{"compound": "monoclinic Y2NiGa3", "space_group": "Cm", "method": "r2SCAN meta-GGA", "N_4d(EF) of Y in states/(eV·Y atom)": 0.52, "N_3d(EF) of Ni in states/(eV·Ni atom)": 0.41, "N_4s(EF) of Ga in states/(eV·Ga atom)": 0.021, "N_4p(EF) of Ga in states/(eV·Ga atom)": 0.24}
{"compound": "rhombohedral Li3CaCoN3", "space_group": "R-3", "method": "r2SCAN meta-GGA", "magnitude of the Ca quadrupole coupling constant [MHz]": 1.92, "highest zero-field quadrupole resonance frequency of the Ca nuclei [MHz]": 0.411, "Vzz(Co) [×10²¹ V/m²]": 10.1, "asymmetry parameter of the electric field gradient at Co": 0.00, "magnitude of the Co quadrupole coupling constant [MHz]": 103, "highest zero-field quadrupole resonance frequency of the Co nuclei [MHz]": 22.0}
{"compound": "hexagonal silver cyanide", "space_group": "P6mm", "lab value": "AgCN (trigonal, R3m): formation enthalpy = 146 kJ/mol (298 K)", "method": "r²SCAN+D3(BJ)", "enthalpy of formation [eV/atom]": 0.44}
{"compound": "tetragonal Sr2CaCu2O4Cl2", "space_group": "I4/mmm", "method": "r2SCAN meta-GGA", "ΔE to next VB (same spin) [eV]": 0.00}